Computed values

r2SCAN-L run on HfTi2Au2NiAl3 [Amm2] finished: volume of the conventional unit cell (Z = 2) = 295.1 Å³
MACE-MPA-0 (machine-learned potential) run on NbRu₃Ge₂ [P4/mmm, tetragonal] finished: volume of the conventional unit cell = 87.50 Å³, number of formula units Z = 1
vdW-DF3-opt1 run on BaYCuTe3 [Cmcm] finished: volume of the conventional unit cell = 725.2 Å³, number of formula units Z = 4
LDA run on Pt₃Te₂ [R32, rhombohedral] finished: volume of the conventional unit cell (hexagonal axes) = 308.8 Å³, number of formula units Z = 3